Computed values

DFT-r2SCAN predicts that PrSc(BO3)2 in R-3 has an in-plane (ab) electron effective mass of 1.7 m₀ and a c-axis electron effective mass of 1.4 m₀.

DFT-PBEsol predicts that RbCa2Cl5 in Immm has a Hill shear modulus of 13.56 GPa, a polycrystalline Young's modulus (Hill) of 34.98 GPa, a polycrystalline Poisson's ratio ν (Hill average) of 0.290, a longitudinal wave velocity of the polycrystalline aggregate of 4.118 km/s and a S-wave velocity of the polycrystalline material of 2.239 km/s.

DFT-HSE06 gives Tl3VO4 in I-43m a valence band complexity factor Nv*K* from HSE06 of 10.8, a HSE06 hole effective mass along the lightest direction of 1.88 m₀, a maximum effective mass of holes over all directions with the HSE06 hybrid functional of 1.88 m₀, a minimum vertical separation between the two highest valence bands near the VBM (HSE06) of 0.14 eV, an assured HSE06 complexity factor for holes of 5.3 and an assured HSE06 hole DOS effective mass of 6.32 m₀.

DFT-r2SCAN gives the (100) Ga2STe2 surface in #44 (12.3 Å thick film) a calculated minimum direct band gap of 1.933 eV.

r2SCAN with spin–orbit coupling gives K10SrSi12 in #217 a valence-band spin-orbit splitting ΔSO of 0.005 eV, an energy separation of the spin-split valence bands of 0.00 meV and a conduction-electron spin splitting of 0.00 meV.

r2SCAN+D3(BJ) predicts that 1T-tantalum(IV) sulfide in #164 (+2% [11-20] uniaxial strain, lateral dimensions fixed) has an average nearest-neighbor distance of 2.466 Å, a minimum first-shell coordination distance d_min of Ta of 2.466 Å and a distance from Ta to its farthest first-shell neighbor of 2.475 Å.

r2SCAN+rVV10 predicts that C12H14CdCl4N2 in #14 has a dNN(N–H) of 1.04 Å, a dNN(H–C) of 1.08 Å, a C–C nearest-neighbor distance of 1.38 Å, a dNN(H–Cl) of 2.12 Å and a dNN(Cd–Cl) of 2.57 Å.

PBEsol+DMFT at 600 K with a fixed double counting, paramagnetic gives BaMo4Sb12 in Im-3 (double counting: fixed, kelvin: 600) a charge gap of the paramagnetic DMFT solution of 0.0 eV, a long-time local moment from DMFT of 1.80 μB and an instantaneous on-site magnetic moment m_inst (DMFT) of 2.43 μB.

r2SCAN+rVV10 gives ZrBr3 in P63/mcm an electron band mass of 1.60 m₀.

DFT-r2SCAN predicts that the (01-12) surface of rhombohedral K2LiAlF6 in R-3m (ending in K over F, from the bulk band edges) has a VBM depth below vacuum of 7.43 eV.

DFT-PBEsol gives aluminium diboride in #191 a calculated band-gap energy of 0.00 eV.

r2SCAN+U predicts that Ba2MnO4 in Pnma has an antiferromagnetic-to-paramagnetic transition temperature of 6.9 K, a mean-field critical temperature of 20 K, a TCW of -19 K, a magnon bandwidth W of 4.4 meV, a largest spin-wave velocity of 1.9 km/s and a smallest spin wave velocity of 0.28 km/s.